{"formula": "Al6Cu6La", "sg": "Immm", "xc": "DFT-r2SCAN", "energy of formation [eV per atom]": -0.35}
{"formula": "Cd7ZnS8", "sg": "P3m1", "xc": "SG4", "energy of formation [eV per atom]": -0.57}
{"formula": "LiO2", "sg": "P21/c", "xc": "DFT-r2SCAN", "energy of formation [eV per atom]": -0.95}
{"formula": "Sr6N3Cl2F", "sg": "P-3m1", "xc": "DFT-r2SCAN", "energy of formation [eV per atom]": -1.81}